{"compound": "Pd₉NiIn₂", "space_group": "P4/mmm", "method": "DFT (PBEsol)", "cell length a [Å]": 3.926, "lattice parameter c [Å]": 11.63, "D_calc [g cm⁻³]": 11.54, "average nearest-neighbor distance [Å]": 2.722}
{"compound": "Ba4Ag2In", "space_group": "R-3m", "method": "r2SCAN meta-GGA", "stiffness matrix element C11 [GPa]": 32.4, "stiffness matrix element C12 [GPa]": 13.8, "stiffness matrix element C13 [GPa]": 10.6, "stiffness matrix element C33 [GPa]": 34.1, "stiffness matrix element C44 [GPa]": 12.5, "stiffness matrix element C14 [GPa]": 1.8}
{"compound": "AgRe₈Te₈Se₈Cl₃₁", "space_group": "P1", "method": "HSE06+D3", "volume [A^3/atom]": 26.4}
{"compound": "vertical Sb₂Te₃/SnS₂ heterostructure of monolayers", "method": "r²SCAN+rVV10 with HSE06 band edges", "remark": "unreliable, as it has next to no gap", "electron barrier from SnS₂ into Sb₂Te₃ [eV]": 0.279}
{"compound": "Zr₂W₃Re", "space_group": "P4₃32", "method": "r2SCAN meta-GGA", "D_calc [g cm⁻³]": 13.98, "formation energy ΔEcp relative to the most competing phases [meV/atom]": -21, "cohesive energy [eV per atom]": 7.37, "density of states at the Fermi level [per eV per atom]": 0.40}
{"compound": "SrSc(PO₄)₂", "space_group": "C2/m", "method": "r2SCAN meta-GGA", "Curie temperature (Tc) [K]": 73, "T_ord (mean field) [K]": 153, "Curie–Weiss temperature [K]": 153, "energy width of the spin-wave spectrum [meV]": 315}
{"compound": "zincblende magnesium telluride", "system": "temperature: 300", "method": "Boltzmann equation in the hybrid HSE06", "direction-averaged lattice thermal conductivity κ_lat at 300 K from the HSE06 phonon BTE [W/m·K]": 17.63, "lattice thermal conductivity along the least conductive direction at 300 K (BTE, HSE06) [W/m·K]": 17.63, "ratio of largest to smallest principal lattice thermal conductivity at 300 K from the phonon Boltzmann equation at the HSE06 level": 1.00, "mode-averaged relative phonon linewidth ⟨Γ/ω⟩ (HSE06 + BTE, 300 K) [%]": 0.80, "relative weight of the Wigner coherence term in κ_lat at 300 K (BTE with the HSE06 hybrid functional) [%]": 1.00}
{"compound": "MnV5Cl12", "space_group": "C2/m", "method": "HSE06 hybrid DFT", "calculated E_gap [eV]": 3.94}
{"compound": "Sc₂CuAg", "space_group": "P4/mmm", "method": "HSE06 hybrid DFT", "remark": "doubtful: it includes the strain energy of another functional's geometry", "ΔHf [eV per atom]": -0.29}
{"compound": "CsPt2B2", "space_group": "C2/m", "method": "r2SCAN meta-GGA", "L* value": 52, "color coordinate a*": -1, "CIELAB b*": -8, "CIELAB chroma C*": 8}
{"compound": "KLi₂VS₄", "space_group": "I4̄2m", "method": "r2SCAN meta-GGA", "modulus of elasticity in shear [GPa]": 13, "modulus of elasticity [GPa]": 34}
{"compound": "HfTiNbRh", "space_group": "P4mm", "method": "r2SCAN meta-GGA", "first-neighbor distance r(Ti–Rh) [Å]": 2.73, "first-neighbor distance r(Hf–Rh) [Å]": 2.80, "first-neighbor distance r(Ti–Nb) [Å]": 2.82}
{"compound": "Sr₂AuIn₆", "space_group": "P3̄m1", "method": "r2SCAN meta-GGA", "reflectivity at 450 nm [%]": 57, "reflectivity at 550 nm [%]": 64, "reflectivity at 633 nm [%]": 66, "reflectivity at 650 nm [%]": 67}
{"compound": "Li2Ni(CO3)2·4H2O", "space_group": "P21/c", "method": "r²SCAN+U+rVV10", "distance to the convex hull [meV/atom]": 33, "D_calc [g cm⁻³]": 2.39}
{"compound": "VPd₂Cu", "space_group": "P4/mmm", "method": "SevenNet-l3i5 (machine-learned potential)", "lowest Γ-point phonon frequency excluding acoustic modes (imaginary reported as negative) [cm⁻¹]": 89.01}
{"compound": "La2Pd6As", "space_group": "R-3m", "method": "r2SCAN meta-GGA", "stiffness matrix element C11 [GPa]": 161, "stiffness matrix element C12 [GPa]": 94.0, "stiffness matrix element C13 [GPa]": 102, "stiffness matrix element C33 [GPa]": 167, "stiffness matrix element C44 [GPa]": 29.2, "stiffness matrix element C14 [GPa]": 0.3}
{"compound": "Lu3O", "space_group": "R-3c", "method": "r2SCAN meta-GGA", "volume [A^3/atom]": 21.0}
{"compound": "LuCuO₂", "space_group": "P6₃/mmc", "system": "at T = 300 K", "method": "r2SCAN meta-GGA", "phonon frequency at 50% of cumulative κ_lat (grain size 100 nm) [cm⁻¹]": 69, "phonon frequency at 90% of cumulative κ_lat (grain size 100 nm) [cm⁻¹]": 169}
{"compound": "PtSi₃As₂", "space_group": "P1", "method": "r2SCAN meta-GGA", "largest electro-optic tensor element rij [pm/V]": 3.16, "largest EO figure of merit n³r [pm/V]": 236, "largest n³r divided by the dielectric constant along the field [pm/V]": 12.1}
{"compound": "Ir₂Cu", "space_group": "P3̄m1", "method": "r2SCAN meta-GGA", "stiffness matrix element C11 [GPa]": 573, "stiffness matrix element C12 [GPa]": 181, "stiffness matrix element C13 [GPa]": 161, "stiffness matrix element C33 [GPa]": 482, "stiffness matrix element C44 [GPa]": 105, "stiffness matrix element C14 [GPa]": -34.9}
{"compound": "AuAlSe2", "space_group": "R-3m", "system": "on the lattice of AuAlS2", "method": "DFT (PBEsol)", "lowest Γ-point phonon frequency excluding acoustic modes (imaginary reported as negative) [cm⁻¹]": 29.36, "mean high-frequency relative permittivity": 9.426, "directionally averaged long-wavelength refractive index": 3.070, "double refraction (ne − no)": 0.368}
{"compound": "AgGa2AsSe2", "space_group": "I-4m2", "system": "F on Se's site, in the growth that favours it most", "method": "r²SCAN+rVV10 with HSE06 band edges", "formation energy E_f of the defect with charge +1 for a Fermi level at the top of the valence band [eV]": 1.25, "formation energy E_f of the defect with charge -1 for a Fermi level at the top of the valence band [eV]": 2.07}
{"compound": "TaVIr2", "space_group": "P4/mmm", "method": "r2SCAN meta-GGA", "Ta 5d partial density of states at the Fermi level per eV per Ta atom": 0.48, "V 3d partial density of states at the Fermi level per eV per V atom": 0.73, "Ir 5d partial density of states at the Fermi level per eV per Ir atom": 0.24}
{"compound": "HfZr₂C", "space_group": "Cmmm", "method": "r2SCAN meta-GGA", "volume [A^3/atom]": 18.7}
{"compound": "UN2", "space_group": "Fm-3m", "method": "the relaxation of a second structure type (r²SCAN)", "DFT bandgap difference (rutile-type minus original structure) [eV]": -0.21, "ΔV/V_initial (initial phase → rutile phase) [%]": 16.4}
{"compound": "Cu4CoAl5", "space_group": "P4/mmm", "method": "r2SCAN meta-GGA", "cell length a [Å]": 2.947, "lattice parameter c [Å]": 14.49, "D_calc [g cm⁻³]": 5.911, "average nearest-neighbor distance [Å]": 2.522}
{"compound": "Mn₂MoF₇", "space_group": "P2₁", "system": "(105̄) surface plane", "method": "r²SCAN+U", "E_surf [J m-2]": 0.56}
{"compound": "MgInVO4", "space_group": "P4122", "system": "at 600 K", "method": "r²SCAN+U", "cubic anharmonic force as a percentage of the harmonic force at classical thermal displacements": 24, "four-phonon share of heat-carrying phonon scattering in per cent": 5, "coherence contribution to lattice thermal conductivity in percent": 10}
{"compound": "vertical InSe/CdPSe₃ heterostructure of monolayers", "method": "r²SCAN+rVV10 with HSE06 band edges", "remark": "this method failed a lab check: barrier for holes", "hole barrier from CdPSe₃ into InSe [eV]": 0.223}
{"compound": "ZrCuGe2", "space_group": "P4/nmm", "system": "(113) surface", "method": "r2SCAN meta-GGA", "E_surf [J m-2]": 1.52}
{"compound": "C9H7FO", "space_group": "P-1", "method": "r²SCAN+rVV10 shifted to the HSE06 gap", "E_onset (direct absorption, α = 1/μm) [eV]": 4.48, "calculated onset energy in excess of the band gap Eg [eV]": 0.20, "E_onset (direct absorption, α = 10/μm) [eV]": 4.85, "direct contribution to the absorption coefficient at 589 nm [per μm]": 0.00, "maximum theoretical PV efficiency for a 0.5-micrometer-thick absorber (direct absorption only) [%]": 0.0}
{"compound": "CaCoP", "space_group": "P4/nmm", "method": "r²SCAN+rVV10", "bare intraband plasma frequency ħω_p [eV]": 2.84, "lowest unscreened intraband plasma energy over electric-field directions [eV]": 2.37, "energy of the lowest plasmon mode [eV]": 15.96, "absorptance averaged over the solar spectrum in the opaque limit [%]": 46, "fraction of daylight transmitted by a 10-nm-thick film [%]": 37, "spectral width of the indefinite-permittivity range [eV]": 0.00}